Computed values

KNb0.25Sb0.75O3/PbSn0.5Ti0.5O3 (substrate: SrTiO3(001)) by a dielectric-dependent hybrid with spin–orbit coupling -> VBO (KNb0.25Sb0.75O3 relative to PbSn0.5Ti0.5O3) -1.492 eV, calculated band gap Eg of KNb0.25Sb0.75O3 3.645 eV, calculated band gap Eg of PbSn0.5Ti0.5O3 3.077 eV
VCoGe (Pnma, #62) by r2SCAN -> size of the Co NMR quadrupolar coupling CQ 11.4 MHz, position of the highest-frequency peak in the cobalt NQR spectrum 2.19 MHz, Ge-site Vzz 3.70 ×10²¹ V/m², ηQ(Ge) 0.98, size of the Ge NMR quadrupolar coupling CQ 17.6 MHz, position of the highest-frequency peak in the germanium NQR spectrum 2.69 MHz